compound; symmetry; theory; DOS within ~0.2 eV of E_F [states/eV per atom]
Ba2C (barium carbide); P4/nmm, tetragonal; PBEsol+D3(BJ); 1.266